DFT results

| Compound | Symmetry | Case | Theory | Calculated band-gap energy [eV] |
|---|---|---|---|---|
| ordered GeSe₀.₅Te₀.₅ | R3m, rhombohedral | +3% uniaxial strain along [1-100] | rVV10 | 0.46 |
| stannite-type Cu₂CdGeTe₄ | - | - | B1WC | 0.67 |